LaBi3Se6 [P21/m], Se on Bi's site, site 2e at 0.97 0.25 0.69, in the growth that favours it most; r²SCAN+rVV10 with HSE06 band edges (remark: further charges may be stable); formation energy in the +1 charge state with the Fermi level at the valence band maximum: 1.63 eV; formation energy in the 0 charge state with the Fermi level at the valence band maximum: 2.37 eV; formation energy in the -1 charge state with the Fermi level at the valence band maximum: 3.10 eV
ZrIr2SiGe [I4mm], [001] axis strained uniaxially by -3%; DFT (PBEsol); DOS within ~0.4 eV of E_F: 0.365 states/eV per atom; strain-induced change in total energy: 13.40 meV/atom; σ_uniaxial (tensile > 0): -8.952 GPa
Cd2SPo [I-42d]; HISS+SOC; V/N: 31 Å^3/atom
FeAl3N4 [P-42m]; DFT (r2SCAN); stabilisation energy of the lowest-energy order found (collinear or non-collinear) with respect to the candidate's own magnetic order: 48.8 meV per magnetic atom; non-collinear energy gain ΔE at fixed cell and atomic positions: 65.7 meV per magnetic atom; spin-spin angle θ_ij of the nearest noncollinear pair: 115 deg; noncollinear stabilization energy relative to the most stable collinear configuration: 47.5 meV per magnetic atom; noncoplanar energy gain ΔE vs. the lowest collinear or coplanar spin arrangement: 0.0 meV per magnetic atom; net magnetization after relaxing the spin orientations: 0.03 T